According to BLYP, cubic LiLuRhSb [F-43m] has a cell volume V (Z = 4) of 299.7 Å³.
At the optPBE-vdW level, monoclinic COY [C2/m] shows a unit-cell volume (Z = 4) of 173.2 Å³ and a volume per atom of 14.44 Å³.
According to DFT-r2SCAN, monoclinic Cs14Cu11O13 [C2] has a cell volume (Z = 2) of 2040 Å³ and a volume per atom of 26.84 Å³.
According to PET-OMAD-S (machine-learned potential), triclinic AsCdGePSn [P1] has a unit cell volume (5 atoms) of 117.5 Å³.
At the DFT-PBEsol level, YInCu2Te4 [P2/m] shows a unit cell volume (Z = 1) of 214.8 Å³.
At the DFT-r2SCAN level, cubic HNTi [F-43m] shows a cell volume V (12 atoms) of 100.9 Å³ and a volume per atom of 8.412 Å³.
According to DFT-PBEsol, cubic Ru3Ti [Pm-3m] has a volume of the conventional unit cell (Z = 1) of 55.10 Å³.
According to PET-OMat-S (machine-learned potential), orthorhombic Co2LaLuSi2 [Imma] (remark: doubtful: it relaxed to a cell whose proportions differ from the given one's by over 8%) has a volume of the unit cell of 436.1 Å³ and a number of formula units Z of 4.
At the PET-MAD-S 1.6+D3(BJ) (machine-learned potential) level, trigonal S5Se3Sn2Zr2 [P3m1] shows a volume of the unit cell of 286.9 Å³, a number of formula units Z of 1 and a volume per atom of 23.91 Å³.
According to r²SCAN+U+rVV10, monoclinic Br6CsMn2Tl [C2/c] has a unit cell volume of 1408 Å³ and a number of atoms in the cell of 40.
At the MACE-MPA-0 (machine-learned potential) level, orthorhombic GeOSr3 [Pnma] shows a unit cell volume (20 atoms) of 517.6 Å³.
At the DFT-HSE06 level, orthorhombic Ge2Rh5Si [Pmc2_1] shows a volume of the unit cell (Z = 2) of 219.1 Å³.
According to rev-vdW-DF2, L12 InMg3 has a unit cell volume of 89.41 Å³, a number of atoms in the cell of 4 and a volume per atom of 22.35 Å³.
According to DFT-r2SCAN, trigonal CaCdF4 [P-3m1] has a conventional cell volume of 237.8 Å³, a number of formula units Z of 3 and a volume per atom of 13.21 Å³.
According to r²SCAN+rVV10, monoclinic H12K3LiO20S4 [Pc] has a unit-cell volume (80 atoms) of 904.8 Å³.
According to MACE-MPA-0 (machine-learned potential), monoclinic CaCl5Fe [C2/c] (remark: not the ground state) has a unit cell volume of 747.5 Å³, a number of formula units Z of 4 and a volume per atom of 26.70 Å³.